DFT results

formula; space group; case; experimental value; method; remark; E_form [eV/atom]
orthorhombic Al3In2As5; No. 44; -; -; PBEsol; -; -0.3
rhombohedral GaNi16Y2; No. 160; -; -; r2SCAN; -; -0.2
orthorhombic SrB2C8; No. 52; -; -; HSE06; -; -0.1
tetragonal WBaSe4; No. 141; -; -; HSE06; -; -0.9
Ag8TiS6; Pmn21; -; -; r2SCAN; -; -0.4
CuNbO4; P2/c; -; -; r2SCAN; -; -1.8
orthorhombic ScTeI; No. 59; -; -; r²SCAN+rVV10; -; -1.4
tetragonal Mg4Ba2GeSi3; No. 115; -; -; r2SCAN; -; -0.4
TaSi2; I4/mmm; -; TaSi2 (hexagonal, P6222): formation enthalpy -28.5 kcal/mol (298 K); BLYP; doubtful: it includes the strain energy of another functional's geometry; 0.0
Ba2Ni3O8; C2/m; -; -; HSE06; -; -1.4
GaAlSe2; Pnma; -; -; PBEsol; -; -0.6
trigonal SnSbAs; No. 156; -; -; r²SCAN+rVV10; -; 0.1
tetragonal In2SeS; No. 129; superlattice with 4/4 periodicity; -; SG4; -; -0.4
monoclinic FeCuAg2F7; No. 15; -; -; r²SCAN+U; -; -1.9
cubic ScCu6O8; No. 225; -; -; r²SCAN+U; -; -1.3
trigonal CuW2CS2; No. 156; -; -; PBEsol; -; -0.2
tetragonal AgNaS; No. 129; -; -; HSE06; -; -0.7
CuAgAuZn; I-4m2; -; -; r2SCAN; -; -0.1
RbCuPdF5; Pnma; -; -; r2SCAN; -; -2.0
orthorhombic Cu5Sb2; No. 72; -; -; r2SCAN; -; 0.1
rhombohedral CrPb4Sb3O13; No. 160; -; -; r²SCAN+U; -; -1.7
Sc2Fe17; R-3m; -; -; MACE-MPA-0 (machine-learned potential); -; 0.0
WCoPt2; I4/mmm; -; -; r2SCAN; -; -0.2
hexagonal PbV4C2As; No. 187; -; -; PBEsol; -; -0.4